Computed values

We ran r²SCAN's bands fitted to HSE06's (with spin-orbit coupling) on K₂UO₄ [#139] and found that its HSE06+SOC band gap of the bands used is 3.20 eV.

We ran r²SCAN's bands fitted to HSE06's (with spin-orbit coupling) on LiBO₂ [#122] and found that its HSE06+SOC band gap of the bands used is 9.21 eV.

We ran r²SCAN's bands fitted to HSE06's (with spin-orbit coupling) on Zn₂AuInTe₄ [#31] and found that its HSE06+SOC band gap of the bands used is 0.83 eV.

We ran r²SCAN's bands fitted to HSE06's (with spin-orbit coupling) on paraelectric Sn₂P₂S₆ and found that its HSE06+SOC band gap of the bands used is 2.19 eV.

We ran r²SCAN's bands fitted to HSE06's (with spin-orbit coupling) on CuHg₂AlS₄ [#82] and found that its HSE06+SOC band gap of the bands used is 1.33 eV.

We ran r²SCAN's bands fitted to HSE06's (with spin-orbit coupling) on Ca₂BiVO₆ [#36] and found that its HSE06+SOC band gap of the bands used is 4.03 eV.

When MgCd2ZnTe4 [I-4] is calculated with r²SCAN's bands fitted to HSE06's (with spin-orbit coupling), the HSE06+SOC band gap of the bands used is 1.86 eV.

When Cu₂TiSe₃ [#12] is calculated with r²SCAN's bands fitted to HSE06's (with spin-orbit coupling), the HSE06+SOC band gap of the bands used is 0.76 eV.

We ran r²SCAN's bands fitted to HSE06's (with spin-orbit coupling) on ordered Sn₀.₇₅Ge₀.₂₅Te [#160] (temperature: 600, bands: hse06, carriers: electrons, doping: 19) and found that its HSE06+SOC band gap of the bands used is 0.37 eV.

We ran r²SCAN's bands fitted to HSE06's (with spin-orbit coupling) on Zr2Ni2InBi [I-42d] (temperature: 900, bands: hse06, carriers: electrons, doping: 19) and found that its HSE06+SOC band gap of the bands used is 0.50 eV.

When Ag2In2Te3S [C2] is calculated with r²SCAN's bands fitted to HSE06's (with spin-orbit coupling), the HSE06+SOC band gap of the bands used is 0.94 eV.

We ran r²SCAN's bands fitted to HSE06's (with spin-orbit coupling) on Li₂GeSe₃ [#36] and found that its HSE06+SOC band gap of the bands used is 2.49 eV.